Calculated properties

* Ge1 Se2 [R3̄m, No. 166]: r²SCAN+rVV10 unit cell volume (hexagonal axes, Z = 9) 618.8 Å³
* Al1 O6 Ta1 Th1 [P2₁2₁2₁, No. 19]: HSE06 unit-cell volume 430.6 Å³, number of atoms in the cell 36
* reedmergnerite (NaSi₃BO₈): optB88-vdW volume of the unit cell 296.9 Å³, number of atoms in the cell 26, volume per atom 11.42 Å³
* Ba1 S4 Sn1 Tl2 [P2₁2₁2, No. 18]: r²SCAN+rVV10 unit-cell volume (16 atoms) 450.9 Å³, volume per atom 28.18 Å³
* Cl1 Pb2 Sb1 [P3m1, No. 156]: PBEsol cell volume V 148.1 Å³, number of atoms in the cell 4
* La2 Li1 O6 Ru1 [C2/m, No. 12]: SevenNet-l3i5 (machine-learned potential) unit cell volume 251.6 Å³, number of atoms in the cell 20
* Ca2CuFeO3Se [P4/nmm]: MACE-MPA-0 (machine-learned potential) volume of the conventional unit cell 235.8 Å³, number of formula units Z 2, volume per atom 14.74 Å³
* As2 Ga1 In5 Sb4 [C2, No. 5]: PBEsol unit cell volume (Z = 2) 751.3 Å³
* Lu1 N1 O2 Ti1 [I2₁2₁2₁, No. 24]: r2SCAN conventional cell volume (20 atoms) 226.1 Å³
* Ca1 O2 Pb1 [Pmma, No. 51]: LDA unit-cell volume 122.5 Å³, number of atoms in the cell 8, volume per atom 15.31 Å³
* Cl3 Cs1 Li2 [Immm, No. 71]: r2SCAN unit cell volume 291.8 Å³, number of atoms in the cell 12
* Hf1 Mo1 O4 [P2₁, No. 4]: LDA volume of the conventional unit cell (Z = 2) 126.3 Å³
* Ga3 Gd1 O6 [C2/m, No. 12]: r2SCAN unit cell volume 250.2 Å³, number of formula units Z 2
* Hg5S3 [C2]: HSE06+D3 cell volume (16 atoms) 381.9 Å³, volume per atom 23.87 Å³
* Bi1 Sb3 Se1 Te5 [Cm, No. 8]: PBE+D3(BJ) unit cell volume 622.7 Å³, number of formula units Z 2
* Sc3IrO6 [R-3]: r2SCAN volume of the unit cell (hexagonal axes) 703.2 Å³, number of formula units Z 6
* Ag2 Au3 Cu7 [P4̄m2, No. 115]: PET-OMat-S (machine-learned potential) volume of the conventional unit cell 172.6 Å³, number of atoms in the cell 12, volume per atom 14.38 Å³
* CuC2NH2Br [P-1]: r²SCAN+D3(BJ) conventional cell volume 185.9 Å³, number of formula units Z 2
* Bi2Ti2O7 [Cc]: r2SCAN cell volume V 573.3 Å³, number of formula units Z 4
* C6 Si5 W1 [P3m1, No. 156]: PBEsol volume of the conventional unit cell (12 atoms) 128.8 Å³, volume per atom 10.73 Å³
* Bi1 Li1 O6 Pb2 [P4/mmm, No. 123]: SevenNet-l3i5 (machine-learned potential) unit-cell volume (Z = 1) 153.9 Å³
* Cu1 N3 Zr2 [R3̄m, No. 166]: HSE06 cell volume (hexagonal axes, Z = 3) 236.7 Å³
* Hg6 Te7 Zn1 [R3m, No. 160]: PBEsol cell volume (hexagonal axes, Z = 3) 1413 Å³, volume per atom 33.65 Å³
* I1 K2 Na1 O1 [P4/mmm, No. 123]: PBEsol cell volume V (Z = 1) 132.5 Å³, volume per atom 26.50 Å³
* Ag2 Cd6 Gd3 [Im3̄m, No. 229]: PBE+U unit cell volume 1067 Å³, number of atoms in the cell 44, volume per atom 24.25 Å³
* Be1 S2 Se2 Zn3 [R3m, No. 160]: PBEsol unit cell volume (hexagonal axes) 466.5 Å³, number of atoms in the cell 24
* Al3 Ga1 Nb2 Sb4 Sc2 [Cm, No. 8]: MACE-MPA-0 (machine-learned potential) volume of the conventional unit cell 478.1 Å³, number of formula units Z 2, volume per atom 19.92 Å³
* Ba1 Mg2 N2 O8 [P3̄, No. 147]: PBEsol cell volume 173.1 Å³, number of formula units Z 1
* La3 Rh4 Si4 [I4/mmm, No. 139]: r2SCAN unit cell volume (22 atoms) 436.5 Å³
* I2 La2 Pb1 [R3̄m, No. 166]: HSE06+D3 volume of the conventional unit cell (hexagonal axes) 613.9 Å³, number of formula units Z 3
* Co2In3 [P-3m1]: r2SCAN unit cell volume (Z = 1) 89.22 Å³
* NaLi2Se3S6 [Imm2]: MACE-MPA-0 (machine-learned potential) (remark: doubtful: it relaxed to a cell whose proportions differ from the given one's by over 8%) unit cell volume (24 atoms) 610.6 Å³